DFT results

Hf2 S6 Si1 [#162] by PET-MAD-S 1.6+D3(BJ) (machine-learned potential) => unit cell volume (9 atoms) 196.2 Å³, volume per atom 21.80 Å³
As2 Ge1 Ni7 [#139] by PBEsol => unit cell volume 244.2 Å³, number of atoms in the cell 20
strontium chromate(VI) [#88] by r²SCAN+U => unit cell volume 331.9 Å³, number of atoms in the cell 24
ordered ZnGa₀.₅Al₀.₅ [#12] by rMS-RPBEl => unit cell volume (8 atoms) 126.1 Å³